Simulation summary

[r2SCAN+rVV10] LaSeS5 (P1): bulk modulus = 20 GPa
[HSE06] Ba3SrPa2N6 (C2/m): computed band gap = 0.9 eV
[r2SCAN+U+rVV10] Tl2MoI4Cl2 (P-1): electron mass (at 8° from b) = 0.83 m_e, electron mass (along a) = 3.0 m_e
[r2SCAN] KNa2BO3 (Pmmn): shear modulus = 20 GPa, Young's modulus = 53 GPa